Simulation summary

Formula, Symmetry, System, Theory, Remark, Result
calcite-type InBO3, -, free carriers (electrons), HSE06 + SOC, -, thermopower at 900 K for a doping level of 1e+18 cm⁻³ -538 μV K⁻¹; thermopower at 900 K for a doping level of 1e+19 cm⁻³ -341 μV K⁻¹; thermopower at 900 K for a doping level of 1e+20 cm⁻³ -158 μV K⁻¹
LaP7, P21/c, electrons, r2SCAN + SOC, "The undoped crystal's own electrons and holes change the coefficient by 10 μV/K or more up to 10¹⁸ per cm³ at 900 K, and the second set's often at heavier doping and lower temperature too. Those values hang on the gap, and on giving electrons and holes the same relaxation time. r2SCAN usually makes a gap too narrow. HSE06 gives these bands a gap of 1.43 eV", thermopower at 900 K for a doping level of 1e+18 cm⁻³ -526 μV K⁻¹; thermopower at 900 K for a doping level of 1e+19 cm⁻³ -480 μV K⁻¹; thermopower at 900 K for a doping level of 1e+20 cm⁻³ -287 μV K⁻¹; thermopower at 900 K for a doping level of 1e+21 cm⁻³ -106 μV K⁻¹
ordered BaZr0.25Ti0.75O3, No. 107, valence-band holes, r2SCAN + SOC, -, thermopower at 900 K for a doping level of 1e+18 cm⁻³ 785 μV K⁻¹; thermopower at 900 K for a doping level of 1e+19 cm⁻³ 587 μV K⁻¹; thermopower at 900 K for a doping level of 1e+20 cm⁻³ 389 μV K⁻¹; thermopower at 900 K for a doping level of 1e+21 cm⁻³ 200 μV K⁻¹
ordered Ga0.5Al0.5Sb, No. 115, free carriers (electrons), HSE06 + SOC, -, thermopower at 900 K for a doping level of 1e+18 cm⁻³ -485 μV K⁻¹; thermopower at 900 K for a doping level of 1e+19 cm⁻³ -307 μV K⁻¹; thermopower at 900 K for a doping level of 1e+20 cm⁻³ -163 μV K⁻¹